Simulation summary

hybrid DFT (HSE06) predicts that TbYCr$_{2}$O$_{8}$ (space group F222, orthorhombic) (remark: 4f levels left out) has a calculated band gap of 2.0 eV.

DFT (r2SCAN) gives NbFe$_{2}$B (space group Cmcm, orthorhombic) a formation energy of -0.3 eV/atom.

DFT (r2SCAN) predicts that SrSbO$_{3}$ (space group P2$_{1}$/c, monoclinic) has a bulk over shear modulus of 2.34, a longitudinal sound speed of 6.03 km/s, a transverse sound speed of 3.15 km/s, a mean sound speed of 3.52 km/s, a Debye temperature of 432 K and a minimum lattice thermal conductivity of 1.2 W/(m K).

DFT (r2SCAN) predicts that Sc$_{4}$TeS$_{2}$ (space group Cmcm, orthorhombic) has a bulk modulus of 89 GPa.

DFT (r2SCAN) predicts that K$_{2}$NaBrF$_{2}$ (space group P4/mmm, tetragonal) has a r2SCAN gap without the coupling of 5.45 eV.

r²SCAN+SOC predicts that a Zr-on-Hf substitution ($\mathrm{Zr_{Hf}}$) in ordered Hf$_{0.2}$Ti$_{0.8}$C (space group R$\bar{3}$m, rhombohedral) (substituted fraction x = 1/4) has a density of states within about 0.4 eV of the Fermi level of 0.140 states/eV per atom.

r²SCAN+U gives Cu(PF$_{6}$)F (space group Imma, orthorhombic) a mean Bader charge (Cu) of 1.51 e, a mean Bader charge (P) of 4.00 e and a mean Bader charge (F) of -0.79 e.

DFT (r2SCAN) gives LiSi2BO6 (space group P21) a distance to the next valence band of 0.00 eV.

DFT-PBEsol gives Zr$_{5}$Ge$_{3}$ (space group P6$_{3}$/mcm, hexagonal) a lattice constant a of 8.016 Å. When it is measured, a = 7.99 Å.

DFT (r2SCAN) gives CaW$_{2}$B$_{6}$ (space group Immm, orthorhombic) a resistivity times mean free path along worst axis of 15.5 ×10⁻¹⁶ Ω m².

DFT (r2SCAN) predicts that Li$_{3}$VO$_{4}$·6H$_{2}$O (space group R3, rhombohedral) has a mean Bader charge (Li) of 0.90 e, a mean Bader charge (V) of 2.25 e, a mean Bader charge (O) of -1.26 e and a mean Bader charge (H) of 0.63 e.

r²SCAN+U predicts that CoPtO$_{2}$ (space group R$\bar{3}$m, rhombohedral) has a unscreened plasma energy of free electrons of 4.85 eV, a least unscreened plasma energy over polarisations of 0.18 eV, a lowest plasmon of 5.48 eV, a sunlight absorbed by an opaque piece of 49 % and a width of hyperbolic range of 1.06 eV.

HSE06 with spin–orbit coupling predicts that holes in HgZnSe2 (space group P-4m2) has a highest power factor over relaxation time (300 K) of 6.0 ×10¹⁰ W/(m K² s), a highest power factor over relaxation time (600 K) of 21 ×10¹⁰ W/(m K² s) and a highest power factor over relaxation time (900 K) of 44 ×10¹⁰ W/(m K² s).

DFT (r2SCAN) gives Ta$_{4}$NbMoC$_{3}$ (space group P3m1, trigonal) a lattice constant a of 3.107 Å, a lattice constant c of 14.68 Å, a density of 12.84 g/cm³ and a mean distance to the nearest neighbour of 2.172 Å.

r²SCAN with spin–orbit coupling gives p-type transport in LiAg$_{3}$O$_{2}$ (space group Ibam, orthorhombic) (remark: The undoped crystal's own electrons and holes change the coefficient by 10 μV/K or more up to 10¹⁸ per cm³ at 900 K, and the second set's often at heavier doping and lower temperature too. Those values hang on the gap, and on giving electrons and holes the same relaxation time. r2SCAN usually makes a gap too narrow. HSE06 gives these bands a gap of 1.83 eV) a Seebeck coefficient at 900 K (doping 1e+18 per cm³) of 504 μV/K, a Seebeck coefficient at 900 K (doping 1e+19 per cm³) of 528 μV/K, a Seebeck coefficient at 900 K (doping 1e+20 per cm³) of 339 μV/K and a Seebeck coefficient at 900 K (doping 1e+21 per cm³) of 176 μV/K.

DFT (r2SCAN) predicts that Mg$_{8}$Sn (space group I4/mmm, tetragonal) has a density of 2.56 g/cm³, an energy above competing phases of 44 meV/atom, a cohesive energy of 1.93 eV/atom and a states at Fermi level of 0.38 per eV per atom.

DFT (r2SCAN) gives NbB2 on β-Ga2O3(001) an interface energy of 1.99 J/m².

DFT (r2SCAN) predicts that Rb$_{3}$Sc(OH)$_{6}$ (space group R$\bar{3}$c, rhombohedral) has a volume of 13 Å³/atom.

r²SCAN+rVV10 predicts that a Cu (111) coating on Bi$_{2}$O$_{3}$ ($\bar{1}$01) has a spacing of 1.76 Å.

r²SCAN+rVV10 predicts that C$_{8}$H$_{16}$BrCoN$_{4}$O$_{5}$ (space group P2$_{1}$/m, monoclinic) has an electron density of states mass of 11 m_e, an effective density of conduction states at 300 K of 9.4e+20 per cm³, a distance to the next conduction band of 0.00 eV, a hole mass of 3.2 m_e, a hole density of states mass of 4.2 m_e and an effective density of valence states at 300 K of 2.1e+20 per cm³.

DFT (r2SCAN) predicts that Ba$_{2}$Zn$_{4}$Ga$_{3}$Ge (space group P$\bar{4}$m2, tetragonal) has an absorption of a small sphere in water (400 to 700 nm) of 16 μm²/μm³ and an absorption of a small sphere in water (700 to 1350 nm) of 6.7 μm²/μm³.

DFT (LDA) gives KBO2 (space group I-42d) (remark: doubtful: it includes the strain energy of another functional's geometry) a formation energy of -2.5 eV/atom. Measurements on KBO2 (phase not stated) find a formation enthalpy of -2.578 eV/atom (single crystal, 298.15 K, extrapolated from K2O-B2O3 mixtures of lower K2O content, solution calorimetry).

DFT-PBEsol predicts that La$_{2}$RuPd (space group Amm2, orthorhombic) has a formation energy of -0.4 eV/atom.

DFT (r2SCAN) gives CoPt$_{3}$Ge$_{4}$ (space group Pm, monoclinic) a nearest neighbours (Pt–Ge) of 2.40 Å and a nearest neighbours (Co–Ge) of 2.41 Å.